Formula, Symmetry, Theory, Result
MoOCl4 (molybdenum oxytetrachloride), I4, LDA, conventional cell volume (12 atoms) 242.5 Å³
YbPdAu4, F-43m, MS1, conventional cell volume (Z = 4) 440.9 Å³
HfCo7, P-6m2, r2SCAN, conventional cell volume (8 atoms) 94.11 Å³
InSc3O6, R3, PBEsol, conventional cell volume (hexagonal axes) 356.6 Å³; number of atoms in the cell 30